* barium iridium hydride (Ba2IrH5) in #9: DFT-r2SCAN density ρ 5.96 g/cc, decomposition energy ΔEd (compound minus competing phases) 3 meV/atom, crystal binding energy relative to isolated atoms 3.53 eV atom⁻¹
* bismoclite (BiOCl): DFT-r2SCAN density ρ 7.53 g/cc, crystal binding energy relative to isolated atoms 3.56 eV atom⁻¹; vs experiment: density 7.72 g/cm³ (288 K)
* BPO4 in #220: DFT-r2SCAN density ρ 2.65 g/cc, decomposition energy ΔEd (compound minus competing phases) 50 meV/atom, crystal binding energy relative to isolated atoms 5.92 eV atom⁻¹; vs experiment: BPO4 (I-4): density 2.81 g/cm³
* potassium platinum telluride (K4PtTe2) in #166: r²SCAN+rVV10 density ρ 3.77 g/cc, crystal binding energy relative to isolated atoms 3.04 eV atom⁻¹
* rubidium neptunium fluoride (Rb2NpF6) in #63: DFT-r2SCAN density ρ 5.52 g/cc, decomposition energy ΔEd (compound minus competing phases) -36 meV/atom, crystal binding energy relative to isolated atoms 4.87 eV atom⁻¹
* ThNF in #166: r²SCAN+rVV10 density ρ 9.44 g/cc, decomposition energy ΔEd (compound minus competing phases) -117 meV/atom, crystal binding energy relative to isolated atoms 7.19 eV atom⁻¹
* HfCo4Ge2 in P42/mnm, no spin: DFT-PBE density ρ 10.10 g/cc, crystal binding energy relative to isolated atoms 5.15 eV atom⁻¹, DOS at the Fermi level 1.40 per eV per atom
* ordered RbMg0.5Zn0.5Br3 in #83: DFT-r2SCAN density ρ 4.17 g/cc, decomposition energy ΔEd (compound minus competing phases) 72 meV/atom, crystal binding energy relative to isolated atoms 2.85 eV atom⁻¹
* Ca-In-Pb compound CaIn2Pb in #123: DFT-r2SCAN density ρ 7.31 g/cc, decomposition energy ΔEd (compound minus competing phases) 44 meV/atom, crystal binding energy relative to isolated atoms 2.83 eV atom⁻¹, DOS at the Fermi level 0.46 per eV per atom
* NaZn2AlTe4 in I-4: DFT-r2SCAN density ρ 4.60 g/cc, decomposition energy ΔEd (compound minus competing phases) 66 meV/atom, crystal binding energy relative to isolated atoms 2.72 eV atom⁻¹
* manganese rhenium oxide (MnReO4) in #12: r²SCAN+U density ρ 7.57 g/cc
* barium lanthanum cobalt sulfide (BaLa2CoS5) in #140: DFT-r2SCAN density ρ 4.86 g/cc, crystal binding energy relative to isolated atoms 5.35 eV atom⁻¹
* rhombohedral LaOF in R-3m: r²SCAN+rVV10 density ρ 5.88 g/cc, crystal binding energy relative to isolated atoms 6.74 eV atom⁻¹; vs experiment: LaOF (phase not stated): density 6.02 g/cm³
* Bi2GaReO8 in Amm2: DFT-r2SCAN density ρ 6.89 g/cc, decomposition energy ΔEd (compound minus competing phases) 70 meV/atom, crystal binding energy relative to isolated atoms 4.74 eV atom⁻¹
* Sc2CI2 in #166: r²SCAN+rVV10 density ρ 5.10 g/cc, decomposition energy ΔEd (compound minus competing phases) 167 meV/atom, crystal binding energy relative to isolated atoms 4.77 eV atom⁻¹
* ordered Ta0.5Nb0.5W in #216: DFT-PBEsol density ρ 16.18 g/cc, ⟨dNN⟩ 2.775 angstrom, cell parameter a 6.410 angstrom, mean bond length between the Nb site and its 8 nearest neighbours 2.775 angstrom